Calculated properties

In₂TeS (space group P4/mmm)
functional: AM05
unit cell volume (4 atoms): 105.3 Å³